Simulation summary

According to GGA-PBEsol, a neutral cobalt-site vacancy in GdCo2Ge2 (I4/mmm, #139) (30-atom cell, chemical potentials of the pure elements) has a formation energy of 0.99 eV.
According to HSE, Ti2RuNiAl2 (P-6m2, #187) (remark: doubtful: it includes the strain energy of another functional's geometry) has a formation energy of -0.57 eV/atom.
At the r²SCAN level, Pd2Te (P63/mmc, #194) shows a lowest optical phonon at the zone centre (negative if imaginary) of 74.11 cm⁻¹.
According to r2SCAN+rVV10 shifted to the HSE06 gap, C13H8CuN4O6 (P-1, #2) has a refractive index at long wavelengths of 2.04, an electronic permittivity of 4.18, a refractive index at 589 nm of 2.31, a birefringence at long wavelengths of 0.719, a birefringence at 589 nm of 1.006 and an onset of direct absorption at 1 per μm of 2.41 eV.
At the GGA-PBEsol level, CsClBr6 (R-3m) shows a lowest optical phonon at the zone centre (negative if imaginary) of -100.1 cm⁻¹, a mean electronic relative permittivity of 5.037 and a long-wavelength refractive index (mean over directions) of 2.244.
At the r²SCAN level, La2Pt2Sb (P4/mbm) (remark: metallic, and in good metals electrons carry most of the heat) shows a bulk over shear modulus of 3.44, a longitudinal sound speed of 3.47 km/s, a transverse sound speed of 1.59 km/s, a mean sound speed of 1.79 km/s, a Debye temperature of 183 K and a minimum lattice thermal conductivity of 0.43 W/(m K).
According to r2SCAN+rVV10, CrTi3Te8 (R-3m, #166) has a formation energy of -0.70 eV/atom.
According to AMSET without the carriers' screening of phonons (r2SCAN's bands fitted to HSE06's, with spin-orbit coupling), CuAlTeSe (Cc, #9) has a share of polar phonons in the pure crystal's scattering of holes at 600 K of 97 %, a ratio of the best axis's peak power factor with holes at 600 K by AMSET to the worst axis's at that doping of 1.5, a peak power factor with holes at 600 K by AMSET along the best axis of 19.2 μW/(cm K²), a conductivity with 10¹⁹ holes per cm³ at 600 K by AMSET of 39 S/cm and a mobility with 10¹⁹ holes per cm³ at 600 K by AMSET of 24 cm²/(V s).
At the r2SCAN+rVV10 level, YIn3Se4 (R-3m) shows an energy above hull of 69 meV/atom, a cohesive energy of 3.91 eV/atom and a density of 5.76 g/cm³.
At the r²SCAN level, a neutral aluminum-on-antimony antisite (site 2 of 2) in ordered AlP0.4Sb0.6 (I-4m2, #119) (50-atom host supercell) shows a net spin moment of the cell of 2 μB and a largest spin moment on one atom of 0.347 μB.
At the r2SCAN+rVV10 with HSE06 band edges level, Td-MoTe2/monolayer HfSe2 (remark: this method failed a lab check: a barrier's change between two contacts, against spectra) shows an electron barrier of 0.234 eV and a hole barrier of 0.903 eV.
At the HSE level, CuNiInF6 (P-31c) shows a calculated band gap of 1.47 eV.
At the r2SCAN with HSE06 band edges level, oxygen-site nitrogen in ε-silver vanadium oxide (C2/m, #12) (Wyckoff position 4i (0.32, 0, 0.36), chemical potentials set by the decomposition products) (remark: further charges may be stable) shows a formation energy with Fermi level at valence band top (charge +3) of 1.03 eV, a formation energy with Fermi level at valence band top (charge +2) of 1.95 eV, a formation energy with Fermi level at valence band top (charge +1) of 3.04 eV, a formation energy with Fermi level at valence band top (charge 0) of 4.15 eV and a formation energy with Fermi level at valence band top (charge -1) of 5.20 eV.
According to r2SCAN+rVV10, the 121Sb Mössbauer spectrum of Li4Ba3Sb4 (Immm, #71) has a mean isomer shift against InSb of 1.14 mm/s.
According to r²SCAN, RhPd3Cu2 (P4/mmm, #123) has a net magnetic moment of 0.29 μB/atom.
According to r2SCAN+rVV10, KMnP (P4/nmm, #129) has an electron mass (in the ab plane) of 1.6 m_e and an electron mass (along c) of 1.4 m_e.
At the r²SCAN level, La2Ru2Ga (C2/c, #15) shows a plasma frequency of 2.33 eV, a rms Fermi velocity of 3.41 ×10⁵ m/s, a resistivity times mean free path of 32.7 ×10⁻¹⁶ Ω m², a lowest plasma frequency of 1.71 eV, a highest plasma frequency of 2.67 eV and a resistivity times mean free path along best axis of 25.9 ×10⁻¹⁶ Ω m².
At the r²SCAN level, Ba3Al (Cmcm, #63) shows a states at the Fermi level of 0.70 per eV per atom.
According to r²SCAN, La2Zr3Ge4 (P21/c, #14) has a site moments (La) of 0.05 μB.
According to r²SCAN, NiZr6Cl15 (Im-3m, #229) has a shear modulus of 20.8 GPa, a Young's modulus of 51.5 GPa, a Poisson ratio of 0.24, a density of 3.49 g/cm³, a hydrostatic bulk modulus of 32.8 GPa and a universal anisotropy index of 0.53.
At the r2SCAN+rVV10 level, AgMg2GaSe4 (I-42m) shows a formation energy of -0.98 eV/atom.
At the r²SCAN level, Cu2AuGa (Pmmn, #59) shows a field gradient Vzz (Cu) of -0.77 ×10²¹ V/m², a field gradient's asymmetry (Cu) of 0.61, a quadrupole coupling size (Cu) of 4.11 MHz, a highest NQR line (Cu) of 2.18 MHz, a field gradient Vzz (Ga) of -2.41 ×10²¹ V/m² and a field gradient's asymmetry (Ga) of 0.94.
At the r²SCAN level, CuAl7 (Fm-3m, #225) shows a states at the Fermi level per eV per atom of its element (Cu 3d) of 0.10 and a states at the Fermi level per eV per atom of its element (Al 3p) of 0.21.
At the r²SCAN level, Nb2Rh2InBi (I-42d) shows a shear modulus of 58.8 GPa, a Young's modulus of 157 GPa, a Poisson ratio of 0.33, a density of 9.85 g/cm³, a hydrostatic bulk modulus of 157 GPa and a universal anisotropy index of 0.00.
At the r²SCAN level, Nb2Ni3Cu (P63/mmc, #194) shows a nearest neighbours (Ni–Ni) of 2.37 Å, a nearest neighbours (Ni–Cu) of 2.40 Å and a nearest neighbours (Nb–Ni) of 2.77 Å.
According to r2SCAN+rVV10 with HSE06 band edges, P63/mmc Ti2AlC(0001) on a Fm-3m MgO(100) substrate (remark: this method failed a lab check: a barrier's change between two metals on one substrate) has an electron barrier of 2.32 eV and a hole barrier of 4.37 eV.
According to r2SCAN+rVV10, BaGaN (Pmma, #51) has a nearest neighbours (Ga–N) of 1.92 Å and a nearest neighbours (Ba–N) of 2.83 Å.
According to r²SCAN, silver selenide (Cmcm, #63) has a permittivity at 633 nm (ε1) of 12 and a permittivity at 633 nm (ε2) of 9.5.
According to r2SCAN+rVV10 shifted to the HSE06 gap, Cs2VTe2S (C2/m) has a calculated onset above band gap of 0.08 eV, an onset of direct absorption at 10 per μm of 2.50 eV, a direct absorption at 589 nm of 0.60 per μm and an efficiency of an ideal solar cell 0.5 μm thick by direct absorption of 16.3 %.
According to r²SCAN, IrSbS (Pca21, #29) has an elastic constant (C44) of 84.2 GPa, an elastic constant (C55) of 79.7 GPa and an elastic constant (C66) of 84.8 GPa.
According to r²SCAN, the (110) surface of Zr3Te (I-4) has an adsorption energy of whole N2 in r2SCAN of -3.28 eV.
At the r2SCAN+rVV10 level, Cs2LiCuCl6 (I4/mmm, #139) shows a field gradient Vzz (Cs) of 2.30 ×10²¹ V/m², a field gradient's asymmetry (Cs) of 0.00, a quadrupole coupling size (Cs) of 0.190 MHz, a highest NQR line (Cs) of 0.041 MHz, a field gradient Vzz (Li) of -0.33 ×10²¹ V/m² and a field gradient's asymmetry (Li) of 0.00.